Simulation summary

[PBEsol] AgAl6Sn in P4/mmm, No. 123: conventional cell volume (Z = 1) = 141.0 Å³
[PBEsol] Ta8Co3C in P422, No. 89: conventional cell volume = 174.1 Å³, number of formula units Z = 1, volume per atom = 14.51 Å³
[SevenNet-0 (machine-learned potential)] Sr2ZrPbO6 in P2_1/c, No. 14: conventional cell volume = 296.1 Å³, number of formula units Z = 2
[optPBE-vdW] Ti3Si4 in I4/mmm, No. 139: conventional cell volume = 211.0 Å³, number of formula units Z = 2, volume per atom = 15.07 Å³
[r²SCAN+rVV10] K2Na2SeS in P4mm, No. 99: conventional cell volume = 160.7 Å³, number of formula units Z = 1
[PBEsol] WAu3 in Pmmn, No. 59: conventional cell volume (Z = 2) = 132.3 Å³
[AM05] AgAl5S8 in F-43m, No. 216: conventional cell volume (Z = 4) = 1041 Å³
[r²SCAN+D4] SbSeCl in P2_1/m, No. 11: conventional cell volume (6 atoms) = 183.9 Å³
[PBEsol] ZrCoGe2Si2 in R3m, No. 160: conventional cell volume (hexagonal axes, Z = 3) = 288.9 Å³
[SevenNet-0 (machine-learned potential)] Ca5MgS6 in C2/m, No. 12: conventional cell volume (Z = 2) = 538.9 Å³
[HSE06] Na6BiAs in P-6m2, No. 187: conventional cell volume = 222.6 Å³, number of formula units Z = 1
[PET-OMAD-S (machine-learned potential)] Rb2AgPS4 in P-1, No. 2: conventional cell volume (Z = 2) = 426.1 Å³
[HISS] PtRhCuAl in P4_2/mmc, No. 131: conventional cell volume (8 atoms) = 105.3 Å³, volume per atom = 13.17 Å³
[PBE+D3(BJ)] Bi2SeS2 in Pm: conventional cell volume (10 atoms) = 264.5 Å³
[r²SCAN+U+rVV10] NaAg4Mn2Cl12 in P2/m, No. 10: conventional cell volume (Z = 1) = 456.6 Å³
[MACE-MPA-0 (machine-learned potential)] TaWMo2Si2Ge6 in Imm2, No. 44: conventional cell volume (24 atoms) = 364.6 Å³